r2SCAN+rVV10 gives Fd-3m Si(110) covered by P213 OsSi(110) a work of separation of 3.10 J/m^2, a smallest cross-interface atomic separation of 2.27 angstrom and an interface dipole potential of 0.478 eV.
r2SCAN+rVV10 gives P3121 GaPO4(0001) covered by P3121 Se(10-10) a work of separation of 0.66 J/m^2, a smallest cross-interface atomic separation of 2.26 angstrom and an interface dipole potential of -3.36 eV.
r2SCAN+rVV10 predicts that Fm-3m Pt(100) on P-3m1 CaI2(0001), fit 2 (remark: this method failed a lab check: work of separation) has a work of separation of 0.621 J/m^2.
r2SCAN+rVV10 gives P63/m Nb3Se4(10-10) covered by P-3m1 Co2AlSi2(0001) a work of separation of 1.59 J/m^2, a smallest cross-interface atomic separation of 2.51 angstrom and a contact potential of 1.59 eV.